Simulation summary

According to HSE06, Li2AgPtF8 (space group Cmmm, no. 65) has a largest sphere-integrated Ag moment magnitude of 0.58 Bohr magnetons and a largest sphere-integrated F moment magnitude of 0.11 Bohr magnetons.